CeS (cerium monosulfide) [Fm-3m]
functional: r2SCAN meta-GGA
C_abs/V of a small sphere in water (400–700 nm): 47 μm²/μm³
C_abs/V of a small sphere in water (700–1350 nm): 12 μm²/μm³

Sc8GeAs5 [I-4]
functional: r2SCAN meta-GGA
ρλ along the worst axis: 35.5 ×10⁻¹⁶ Ω m²
degree of transport spin polarisation: 84 %

Ta4Nb4MnFe [Cmmm]
functional: r2SCAN meta-GGA
electronic density of states near the Fermi level (within about 0.4 eV): 0.765 states/eV per atom
ω_max(Γ) of the simulation cell: 263.3 cm⁻¹

Sn5GeSe6 [C2/m]
functional: r²SCAN+rVV10
5s-projected local density of states at the Fermi level per eV per tin atom: 0.00
5p-projected local density of states at the Fermi level per eV per tin atom: 0.002
4s-projected local density of states at the Fermi level per eV per germanium atom: 0.00
4p-projected local density of states at the Fermi level per eV per germanium atom: 0.002
4p-projected local density of states at the Fermi level per eV per selenium atom: 0.001